DFT results

We ran PBEsol+DMFT on a cubic NbCo2Ga(110) slab in Fm-3m, #225 (4.2 Å thick film) and found that its Sommerfeld coefficient γ is 12.472 mJ/(mol K²).
We ran PBEsol+DMFT on a (10-11)-oriented film of Ni2AuIn4 (film thickness ~7 Å, plane indexed on the ordered lattice) and found that its Sommerfeld coefficient γ is 10.290 mJ/(mol K²).
We ran PBEsol+DMFT on cubic Hf2CrMn in Fm-3m, #225 (ε_[111] = -2%, uniaxial) and found that its Sommerfeld coefficient γ is 42.08 mJ/(mol K²).
We ran PBEsol+DMFT on orthorhombic Mn3Fe2Ni2 in Imm2, #44 (under 20 GPa) and found that its Sommerfeld coefficient γ is 36.603 mJ/(mol K²).
When orthorhombic Ti2CN in Cmc21, #36 is calculated with PBEsol+DMFT, the Sommerfeld coefficient γ is 7.136 mJ/(mol K²).
When CrP2 in C2/m is calculated with PBEsol+DMFT, the Sommerfeld coefficient γ is 2.172 mJ/(mol K²).
We ran PBEsol+DMFT on TiAuIn2 in P4/mmm (-3.6% uniaxial strain along [001]) and found that its Sommerfeld coefficient γ is 6.020 mJ/(mol K²).
When a L21 ScNi2Al(110) slab (4.2 Å thick film) is calculated with PBEsol+DMFT, the Sommerfeld coefficient γ is 6.784 mJ/(mol K²).